Simulation summary

* V4O5F7 in P1: r²SCAN+U shifted to the HSE06 gap optical absorption edge at 1 μm⁻¹ (direct transitions only) 2.84 eV, theoretical excess of the optical onset over the energy gap 0.00 eV, optical absorption edge at 10 μm⁻¹ (direct transitions only) 2.95 eV, α_direct at λ = 589 nm 0.00 per μm, theoretical maximum power conversion efficiency of a 0.5 μm thick solar cell from direct absorption 6.4 %
* CH8N3O3P in P21: r²SCAN+rVV10 shifted to the HSE06 gap optical absorption edge at 1 μm⁻¹ (direct transitions only) 7.44 eV, theoretical excess of the optical onset over the energy gap 0.15 eV, optical absorption edge at 10 μm⁻¹ (direct transitions only) 7.44 eV, α_direct at λ = 589 nm 0.00 per μm, theoretical maximum power conversion efficiency of a 0.5 μm thick solar cell from direct absorption 0.0 %
* monoclinic Fr₃RhCl₆ in C2/m, no. 12: r²SCAN+rVV10 shifted to the HSE06 gap optical absorption edge at 1 μm⁻¹ (direct transitions only) 3.75 eV, theoretical excess of the optical onset over the energy gap 0.17 eV, optical absorption edge at 10 μm⁻¹ (direct transitions only) 5.00 eV, α_direct at λ = 589 nm 0.00 per μm, theoretical maximum power conversion efficiency of a 0.5 μm thick solar cell from direct absorption 0.4 %
* triclinic C₉H₁₁NOS in P1̄, no. 2: r²SCAN+rVV10 shifted to the HSE06 gap optical absorption edge at 1 μm⁻¹ (direct transitions only) 4.38 eV, theoretical excess of the optical onset over the energy gap 0.09 eV, optical absorption edge at 10 μm⁻¹ (direct transitions only) 4.53 eV, α_direct at λ = 589 nm 0.00 per μm, theoretical maximum power conversion efficiency of a 0.5 μm thick solar cell from direct absorption 0.0 %
* monoclinic Na₄TcN₃ in Cc, no. 9: r²SCAN shifted to the HSE06 gap optical absorption edge at 1 μm⁻¹ (direct transitions only) 3.03 eV, theoretical excess of the optical onset over the energy gap 0.13 eV, optical absorption edge at 10 μm⁻¹ (direct transitions only) 3.98 eV, α_direct at λ = 589 nm 0.00 per μm, theoretical maximum power conversion efficiency of a 0.5 μm thick solar cell from direct absorption 4.1 %
* triclinic C₁₉H₁₅N₃O in P1̄, no. 2: r²SCAN+rVV10 shifted to the HSE06 gap optical absorption edge at 1 μm⁻¹ (direct transitions only) 3.95 eV, theoretical excess of the optical onset over the energy gap 0.01 eV, optical absorption edge at 10 μm⁻¹ (direct transitions only) 4.83 eV, α_direct at λ = 589 nm 0.00 per μm, theoretical maximum power conversion efficiency of a 0.5 μm thick solar cell from direct absorption 0.0 %
* (NO)(SO3Cl) in P21/c: r²SCAN+rVV10 shifted to the HSE06 gap optical absorption edge at 1 μm⁻¹ (direct transitions only) 3.38 eV, theoretical excess of the optical onset over the energy gap 0.00 eV, optical absorption edge at 10 μm⁻¹ (direct transitions only) 3.39 eV, α_direct at λ = 589 nm 0.00 per μm, theoretical maximum power conversion efficiency of a 0.5 μm thick solar cell from direct absorption 1.8 %
* monoclinic CaSnI₄ in C2/m, no. 12: r²SCAN+rVV10 shifted to the HSE06 gap optical absorption edge at 1 μm⁻¹ (direct transitions only) 3.02 eV, theoretical excess of the optical onset over the energy gap 0.22 eV, optical absorption edge at 10 μm⁻¹ (direct transitions only) 3.45 eV, α_direct at λ = 589 nm 0.00 per μm, theoretical maximum power conversion efficiency of a 0.5 μm thick solar cell from direct absorption 4.2 %